Simulation summary

HfNbPtSe6 (space group P3m1, No. 156) by r2SCAN+rVV10 => conventional cell volume (9 atoms) 208.2 Å³, volume per atom 23.13 Å³
PtFeCoNi5 (space group Immm, No. 71) by GGA-PBEsol => conventional cell volume 178.9 Å³, number of formula units Z 2
WB6 (space group Pm-3m, No. 221) by r²SCAN => conventional cell volume 68.04 Å³, number of atoms in the cell 7, volume per atom 9.720 Å³
Ge4TeO11 (space group P-1, No. 2) by r²SCAN => conventional cell volume 311.7 Å³, number of atoms in the cell 32
Cr3ReO6F2 (space group Cmmm, No. 65) by r²SCAN => conventional cell volume (Z = 2) 249.1 Å³
RuCo3GeSi3 (space group R3) by GGA-PBEsol => conventional cell volume (hexagonal axes) 277.3 Å³, number of formula units Z 3
LiGaSi2O6 clinopyroxene (space group C2/c, No. 15) by r2SCAN+D4 => conventional cell volume (40 atoms) 402.6 Å³
CsInClBr (space group P4mm) by MACE-MPA-0 (machine-learned potential) => conventional cell volume (Z = 1) 142.0 Å³